Simulation summary

formula, space group, method, unit cell volume [Å³], number of formula units Z
Ba₃GeAlSn₂, "Imm2, No. 44", r2SCAN+D3(BJ), 481.9, 2